1. CoPtZn6 (space group Fmmm, no. 69): DFT-r2SCAN electron occupation of the 3d subshell per cobalt atom 8.0, mean energy of the filled cobalt 3d states measured from the Fermi level -2.16 eV, electron occupation of the 5d subshell per platinum atom 9.4, mean energy of the filled platinum 5d states measured from the Fermi level -3.76 eV, electron occupation of the 3d subshell per zinc atom 10, mean energy of the filled zinc 3d states measured from the Fermi level -7.78 eV
2. AmO6PaRa2 (space group Fm-3m, no. 225): DFT-r2SCAN electron occupation of the 5f subshell per americium atom 6.3, occupied Am 5f band centre relative to the VBM -0.70 eV, electron occupation of the 2p subshell per oxygen atom 4.8, occupied O 2p band centre relative to the VBM -3.96 eV
3. AuBa3P (space group P2_1/m, no. 11): r²SCAN+rVV10 electron occupation of the 5p subshell per barium atom 6.0, mean energy of the filled barium 5p states measured from the Fermi level -14.20 eV, electron occupation of the 5d subshell per gold atom 9.9, mean energy of the filled gold 5d states measured from the Fermi level -4.81 eV, electron occupation of the 3p subshell per phosphorus atom 5.0, mean energy of the filled phosphorus 3p states measured from the Fermi level -1.76 eV
4. Ca2NiRuSi2 (space group P-4m2, no. 115): DFT-r2SCAN electron occupation of the 3d subshell per nickel atom 8.9, mean energy of the filled nickel 3d states measured from the Fermi level -2.49 eV, electron occupation of the 4d subshell per ruthenium atom 7.7, mean energy of the filled ruthenium 4d states measured from the Fermi level -2.93 eV, electron occupation of the 3p subshell per silicon atom 3.4, mean energy of the filled silicon 3p states measured from the Fermi level -3.19 eV
5. Hf6AuIn (space group Pm-3): DFT-r2SCAN electron occupation of the 5p subshell per indium atom 2.5, mean energy of the filled indium 5p states measured from the Fermi level -2.65 eV
6. AgScSnTe3 (space group P2_1/m, no. 11): r²SCAN+rVV10 electron occupation of the 5p subshell per tin atom 1.8, electron occupation of the 5s subshell per tellurium atom 1.8, occupied Te 5s band centre relative to the VBM -11.21 eV, electron occupation of the 5p subshell per tellurium atom 4.6, occupied Te 5p band centre relative to the VBM -2.58 eV
7. O12P4RbSm (space group C2/c, no. 15): DFT-r2SCAN electron occupation of the 4p subshell per rubidium atom 6.0, occupied Rb 4p band centre relative to the VBM -8.18 eV, electron occupation of the 5d subshell per samarium atom 1.1, occupied Sm 5d band centre relative to the VBM -3.58 eV, electron occupation of the 3p subshell per phosphorus atom 1.1, occupied P 3p band centre relative to the VBM -5.68 eV
8. HfNa3Np2S6 (space group C2/m, no. 12): DFT-r2SCAN electron occupation of the 6d subshell per neptunium atom 2.1, electron occupation of the 5f subshell per neptunium atom 4.1, mean energy of the filled neptunium 5f states measured from the Fermi level -1.58 eV, electron occupation of the 5d subshell per hafnium atom 2.7, electron occupation of the 3p subshell per sulfur atom 4.7, mean energy of the filled sulfur 3p states measured from the Fermi level -4.47 eV
9. C18H12N2NiO4 (space group C2/m, no. 12): r²SCAN+rVV10 electron occupation of the 2p subshell per carbon atom 2.6, occupied C 2p band centre relative to the VBM -5.41 eV, electron occupation of the 2p subshell per oxygen atom 4.7, occupied O 2p band centre relative to the VBM -4.04 eV
10. Nb2RhTa (space group P4_2/mmc, no. 131): DFT-r2SCAN electron occupation of the 5d subshell per tantalum atom 3.9, mean energy of the filled tantalum 5d states measured from the Fermi level -2.34 eV, electron occupation of the 4d subshell per niobium atom 4.2, mean energy of the filled niobium 4d states measured from the Fermi level -2.34 eV, electron occupation of the 4d subshell per rhodium atom 8.1, mean energy of the filled rhodium 4d states measured from the Fermi level -3.31 eV
11. Ni2Mn3Sb(PO4)6 (space group P1): r²SCAN+U electron occupation of the 5p subshell per antimony atom 1.1, occupied Sb 5p band centre relative to the VBM -8.17 eV, electron occupation of the 3p subshell per phosphorus atom 1.0, occupied P 3p band centre relative to the VBM -6.19 eV, electron occupation of the 2p subshell per oxygen atom 5.0, occupied O 2p band centre relative to the VBM -4.04 eV
12. CaNbRu2 (space group P4/mmm, no. 123): DFT-r2SCAN electron occupation of the 4d subshell per niobium atom 4.0, mean energy of the filled niobium 4d states measured from the Fermi level -2.97 eV, electron occupation of the 4d subshell per ruthenium atom 7.6, mean energy of the filled ruthenium 4d states measured from the Fermi level -2.05 eV
13. C12H11NO6 (space group P-1, no. 2): r²SCAN+rVV10 electron occupation of the 2p subshell per carbon atom 2.6, occupied C 2p band centre relative to the VBM -4.68 eV, electron occupation of the 1s subshell per hydrogen atom 0.7, occupied H 1s band centre relative to the VBM -5.06 eV, electron occupation of the 2p subshell per oxygen atom 4.4, occupied O 2p band centre relative to the VBM -3.47 eV
14. Cu2ZnZr (space group F-43m, no. 216): DFT-r2SCAN electron occupation of the 4d subshell per zirconium atom 3.8, mean energy of the filled zirconium 4d states measured from the Fermi level -2.18 eV, electron occupation of the 3d subshell per copper atom 9.7, mean energy of the filled copper 3d states measured from the Fermi level -3.03 eV, electron occupation of the 3d subshell per zinc atom 9.9, mean energy of the filled zinc 3d states measured from the Fermi level -7.51 eV
15. FeGeRhRu (space group F-43m, no. 216): DFT-r2SCAN electron occupation of the 3d subshell per iron atom 6.5, mean energy of the filled iron 3d states measured from the Fermi level -4.23 eV, electron occupation of the 4d subshell per ruthenium atom 7.6, mean energy of the filled ruthenium 4d states measured from the Fermi level -3.16 eV, electron occupation of the 4d subshell per rhodium atom 8.4, mean energy of the filled rhodium 4d states measured from the Fermi level -3.69 eV
16. CeN3TaZr (space group P2_1/m, no. 11): DFT-r2SCAN electron occupation of the 5d subshell per tantalum atom 3.3, mean energy of the filled tantalum 5d states measured from the Fermi level -3.58 eV, electron occupation of the 2p subshell per nitrogen atom 4.0, mean energy of the filled nitrogen 2p states measured from the Fermi level -4.65 eV
17. cotunnite-type BaI2: r²SCAN+rVV10 electron occupation of the 5p subshell per barium atom 6.0, occupied Ba 5p band centre relative to the VBM -12.30 eV, electron occupation of the 5p subshell per iodine atom 5.7, occupied I 5p band centre relative to the VBM -1.25 eV
18. C26H32Cl2MnN4O2 (space group P-1, no. 2): r²SCAN+rVV10 electron occupation of the 2p subshell per carbon atom 2.8, occupied C 2p band centre relative to the VBM -5.75 eV, electron occupation of the 2p subshell per oxygen atom 5.1, occupied O 2p band centre relative to the VBM -5.94 eV, electron occupation of the 3p subshell per chlorine atom 5.7, occupied Cl 3p band centre relative to the VBM -2.80 eV
19. Ga2O9Y4 (space group P2_1/c, no. 14): DFT-r2SCAN electron occupation of the 2p subshell per oxygen atom 5.0, occupied O 2p band centre relative to the VBM -1.62 eV
20. K3CmSb2O6 (space group P-3m1): DFT-r2SCAN electron occupation of the 5s subshell per antimony atom 1.3, occupied Sb 5s band centre relative to the VBM -6.88 eV, electron occupation of the 5p subshell per antimony atom 1.8, occupied Sb 5p band centre relative to the VBM -3.57 eV, electron occupation of the 2p subshell per oxygen atom 5.0, occupied O 2p band centre relative to the VBM -2.64 eV
21. As2Ba5Sb5 (space group C2/m, no. 12): r²SCAN+rVV10 electron occupation of the 5p subshell per barium atom 6.0, mean energy of the filled barium 5p states measured from the Fermi level -13.93 eV, electron occupation of the 5s subshell per antimony atom 1.8, mean energy of the filled antimony 5s states measured from the Fermi level -8.87 eV, electron occupation of the 5p subshell per antimony atom 4.1, mean energy of the filled antimony 5p states measured from the Fermi level -2.15 eV
22. FeNpO6Tl (space group P-31c, no. 163): r²SCAN+U electron occupation of the 6s subshell per thallium atom 0.8, occupied Tl 6s band centre relative to the VBM -5.58 eV, electron occupation of the 6p subshell per thallium atom 0.6, occupied Tl 6p band centre relative to the VBM -3.46 eV, electron occupation of the 3d subshell per iron atom 5.6, occupied Fe 3d band centre relative to the VBM -5.55 eV
23. LaScZn2 (space group P4/mmm, no. 123): DFT-r2SCAN electron occupation of the 5d subshell per lanthanum atom 2.7, mean energy of the filled lanthanum 5d states measured from the Fermi level -1.52 eV, electron occupation of the 4f subshell per lanthanum atom 0.2, mean energy of the filled lanthanum 4f states measured from the Fermi level -0.90 eV, electron occupation of the 3d subshell per scandium atom 2.1, mean energy of the filled scandium 3d states measured from the Fermi level -1.48 eV
24. RbSO2F (space group P21/m): DFT-r2SCAN electron occupation of the 4p subshell per rubidium atom 6.0, occupied Rb 4p band centre relative to the VBM -8.41 eV, electron occupation of the 3p subshell per sulfur atom 2.1, occupied S 3p band centre relative to the VBM -4.96 eV, electron occupation of the 2p subshell per oxygen atom 4.8, occupied O 2p band centre relative to the VBM -2.86 eV
25. Cl3CrRb (space group P-1, no. 2): r²SCAN+U+rVV10 electron occupation of the 4p subshell per rubidium atom 6.0, occupied Rb 4p band centre relative to the VBM -10.82 eV, electron occupation of the 3d subshell per chromium atom 4.6, occupied Cr 3d band centre relative to the VBM -2.05 eV, electron occupation of the 3p subshell per chlorine atom 5.6, occupied Cl 3p band centre relative to the VBM -3.77 eV
26. La2PdPtSn4 (space group Pm): DFT-r2SCAN electron occupation of the 5d subshell per lanthanum atom 2.1, mean energy of the filled lanthanum 5d states measured from the Fermi level -2.29 eV, electron occupation of the 4f subshell per lanthanum atom 0.2, mean energy of the filled lanthanum 4f states measured from the Fermi level -1.53 eV, electron occupation of the 4d subshell per palladium atom 9.3, mean energy of the filled palladium 4d states measured from the Fermi level -3.60 eV
27. Cu2KP2Sc (space group P-3m1, no. 164): DFT-r2SCAN electron occupation of the 3p subshell per phosphorus atom 4.4, mean energy of the filled phosphorus 3p states measured from the Fermi level -3.63 eV
28. Cr3NbS8 (space group R-3m): DFT-r2SCAN electron occupation of the 3d subshell per chromium atom 4.7, mean energy of the filled chromium 3d states measured from the Fermi level -2.23 eV, electron occupation of the 4d subshell per niobium atom 3.8, electron occupation of the 3p subshell per sulfur atom 4.5, mean energy of the filled sulfur 3p states measured from the Fermi level -2.79 eV
29. AuFeI4 (space group I-4, no. 82): r²SCAN+U+rVV10 electron occupation of the 3d subshell per iron atom 6.1, occupied Fe 3d band centre relative to the VBM -5.64 eV, electron occupation of the 5d subshell per gold atom 9.8, occupied Au 5d band centre relative to the VBM -2.60 eV, electron occupation of the 5p subshell per iodine atom 5.3, occupied I 5p band centre relative to the VBM -2.15 eV
30. CoCrO8P2 (space group P2_1/m, no. 11): r²SCAN+U electron occupation of the 3d subshell per cobalt atom 6.8, occupied Co 3d band centre relative to the VBM -5.29 eV, electron occupation of the 3d subshell per chromium atom 4.0, occupied Cr 3d band centre relative to the VBM -2.28 eV, electron occupation of the 3p subshell per phosphorus atom 1.0, occupied P 3p band centre relative to the VBM -5.88 eV
31. Se3TaTl (space group Pnma, no. 62): r²SCAN+rVV10 electron occupation of the 6s subshell per thallium atom 1.8, occupied Tl 6s band centre relative to the VBM -4.56 eV, electron occupation of the 6p subshell per thallium atom 1.0, electron occupation of the 5d subshell per tantalum atom 3.6, electron occupation of the 4p subshell per selenium atom 4.4, occupied Se 4p band centre relative to the VBM -2.61 eV
32. Bi4Ti3O12 (space group I4/mmm): DFT-r2SCAN electron occupation of the 6s subshell per bismuth atom 1.8, occupied Bi 6s band centre relative to the VBM -9.27 eV, electron occupation of the 6p subshell per bismuth atom 1.3, occupied Bi 6p band centre relative to the VBM -4.35 eV, electron occupation of the 3d subshell per titanium atom 2.0, occupied Ti 3d band centre relative to the VBM -3.83 eV